Formula; Space group; Case; Theory; Result
C6H4N2S2; P212121; -; r2SCAN+rVV10; "E_above_hull 266 meV per atom; energy of cohesion 4.99 eV atom⁻¹; density 1.67 g/cm3"
Eu3MoO6; R-3; -; r²SCAN; theoretical width of the forbidden gap in the insulating spin sub-band 3.89 eV
CsHgInBr4; C2/m; -; r2SCAN+rVV10; "theoretical min. direct gap 2.35 eV; theoretical band gap including spin-orbit coupling 2.10 eV"
Na2AgCrBr6; R3; -; r2SCAN+U+rVV10; "effective DOS Nv (T = 300 K) 1.5e+20 cm^-3; splitting between the top valence band and the next same-spin band 0.11 eV; energy separation between the spin-up and spin-down valence-band maxima 0.06 eV"
Ti2VSe4; C2/m; -; HSE; theoretical min. direct gap 1.15 eV
Cs2NiO3; Cmcm; -; HSE; atomic volume 22.7 A^3/atom
terbium phosphate; I41/amd; calculated at 300 K; r²SCAN; "lattice contribution to the thermal conductivity parallel to a 14 W m-1 K-1; b-direction phonon thermal conductivity kph 14 W m-1 K-1; lattice thermal conductivity κl in the c direction 19 W m-1 K-1"
La8GeSb3Te4; R-3m; -; r2SCAN+rVV10; "volume-normalized absorption cross section of a small nanosphere in water (400–700 nm) 11 μm²/μm³; volume-normalized absorption cross section of a small nanosphere in water (700–1350 nm) 9.6 μm²/μm³"
Na2ReF7; C2/c; -; HSE; theoretical Eg 3.68 eV
ZnPb2HgS4; P-42m; -; LDA; lowest Γ-point phonon frequency excluding acoustic modes (imaginary reported as negative) 19.30 cm^-1
La2Rh3IrSi4; P-4m2; -; r²SCAN; "real part of the dielectric function at 633 nm 2.6; imaginary part of the dielectric constant at a wavelength of 633 nm 15"
Mg2ZnS2Se (1 0 0); Cmc21; slab thickness = 6.0 Å; HISS; theoretical minimum direct band gap 4.211 eV
BeCu2Br4; I-42m; -; HSE; E_form -0.83 eV atom⁻¹
LaCrZr2N4; Cmcm; -; r²SCAN; "elastic constant C44 91.0 GPa; elastic constant C55 110 GPa; elastic constant C66 128 GPa"
AuAlCr4S8; F-43m; -; r2SCAN and HSE06; "optical permittivity ε_opt 8.36; phonon contribution to the static permittivity 2.43; n 2.89; double refraction 0.000; R (below Eg) 0.236; high-frequency polarizability α∞ 43.2 Å³ per formula unit"
CoCu4Al5 (0 1 0); C2/m; slab thickness = 8.0 Å; GGA-PBEsol; surface formation energy 1.67 J m⁻²
BaLa2O4; Pnma; -; r²SCAN; "n(Ba 5p) per atom summed over filled states 5.9; centroid of the occupied Ba 5p PDOS (E_VBM = 0) -10.96 eV; n(La 5d) per atom summed over filled states 1.2; centroid of the occupied La 5d PDOS (E_VBM = 0) -1.65 eV; n(La 4f) per atom summed over filled states 0.2; centroid of the occupied La 4f PDOS (E_VBM = 0) -0.80 eV"
Ti8C5 (01-12); R-3m; -; r²SCAN; r²SCAN adsorption energy E_ads of molecularly adsorbed H2O -0.82 eV
V2Ni3Pd; Pmm2; -; r²SCAN; "shear modulus G 71.9 GPa; E 194 GPa; Poisson's ratio 0.35; density 8.92 g/cm3; B 208 GPa"
Mn2SnS4 (0 1 0); Cmmm; a half layer of SnS2 termination above Mn2S2; r²SCAN; surface formation energy 0.40 J m⁻²
kotulskite (PdTe); P63/mmc; +1.2% uniaxial strain along [1-100]; PET-OMat-S (machine-learned potential); lowest Γ-point phonon frequency excluding acoustic modes (imaginary reported as negative) 63.74 cm^-1
In3Te; R-3m; (11-20) surface, 6.2 Å film; HSE; work function Φ 3.91 eV
Ba4Bi2O; P21/m; holes; HSE06 + spin-orbit coupling; "Seebeck coefficient α for a doping density of 1e+18/cm³ at 600 K 516 μV/K; Seebeck coefficient α for a doping density of 1e+19/cm³ at 600 K 328 μV/K; Seebeck coefficient α for a doping density of 1e+20/cm³ at 600 K 160 μV/K; Seebeck coefficient α for a doping density of 1e+21/cm³ at 600 K 39 μV/K"
MnNi3Ge2; P63/mmc; -; r²SCAN; "average net Bader charge per Mn atom 0.83 e; average net Bader charge per Ni atom -0.26 e; average net Bader charge per Ge atom -0.02 e"